[r²SCAN] Sr3AsI3 (110) surface (space group I4_132): surface energy per unit area = 0.28 J m-2
[r²SCAN] K6MgO4 (10-10) surface (space group P6_3mc), outermost layer K, subsurface 2 K (remark: The ionisation energy lies outside the usual range, so it may be wrong): surface energy per unit area = 0.31 J m-2
[r²SCAN] Co3Be2Al (01-12) surface (space group P-3m1), no spin: surface energy per unit area = 2.88 J m-2
[r²SCAN] BaZrP2 (11-20) surface (space group R-3m), 7.8 Å film: surface energy per unit area = 0.79 J m-2
[r²SCAN] NaRaP (11-20) surface (space group P-62m) (remark: may be polar): surface energy per unit area = 0.61 J m-2
[r²SCAN] Bi12O17(CO3) (space group R3), (02-21) facet: surface energy per unit area = 0.56 J m-2
[GGA-PBEsol] RuCoNi (010) surface (space group Pmm2), 5.3 Å film: surface energy per unit area = 3.02 J m-2
[r²SCAN] Sr5Nb4O15 (0001) surface (space group P-3c1): surface energy per unit area = 0.78 J m-2
[r²SCAN] cubic Laves phase ScNi2 (110) surface, outermost layer half a layer of Ni, subsurface ScNi: surface energy per unit area = 2.10 J m-2
[r²SCAN] Ag2ZnO2 (100) surface (space group P4_12_12): surface energy per unit area = 0.75 J m-2
[GGA-PBEsol] Zr3O (11-21) surface (space group P6/mmm) (remark: perhaps lowered by a distortion): surface energy per unit area = 1.88 J m-2
[SCAN] sodium hydrogen difluoride (001) surface (space group Pnnm), 5.2 Å film (remark: doubtful: it includes the strain energy of another functional's geometry): surface energy per unit area = 0.38 J m-2
[HSE] La6IrSn2 (10-10) surface (space group P-62m), 14.7 Å film (remark: doubtful: it includes the strain energy of another functional's geometry): surface energy per unit area = 0.75 J m-2
[r²SCAN] Np(P2S6)2 (space group I41/a), (110) surface, ending in S over 2 S, S, P, P and S: surface energy per unit area = 0.18 J m-2
[r²SCAN] Co2Ni7 (0001) surface (space group P-31m), outermost layer 3 Ni, subsurface Co2Ni: surface energy per unit area = 2.03 J m-2
[r2SCAN+rVV10] SbAsSe3 (012) surface (space group P2_1/m), outermost layer Se, subsurface Se and Sb: surface energy per unit area = 0.15 J m-2
[GGA-PBEsol] Nb5Mo (010) surface (space group Cmmm), 20.5 Å film: surface energy per unit area = 2.36 J m-2
[HSE] Sc5CoAg4 (110) surface (space group P4/mmm), 4.6 Å film (remark: doubtful: it includes the strain energy of another functional's geometry): surface energy per unit area = 1.27 J m-2
[r²SCAN] Cs12PdIr3F28 (100) surface (space group Immm): surface energy per unit area = 0.23 J m-2
[r²SCAN] Pd3Si2 (11-1) surface (space group P2_1/m): surface energy per unit area = 1.25 J m-2
[r²SCAN] Rb3AuPb4 (space group Pmmn), (110) surface (remark: may be polar): surface energy per unit area = 0.23 J m-2
[r²SCAN] HgZnSe2 (320) surface (space group Pna2_1): surface energy per unit area = 0.24 J m-2
[r²SCAN] Fe7Co (112) surface (space group C2/m), outermost layer Fe7Co, subsurface Fe7Co: surface energy per unit area = 2.57 J m-2
[r²SCAN] CaFeO3 (space group Pnma), (100) surface: surface energy per unit area = 1.00 J m-2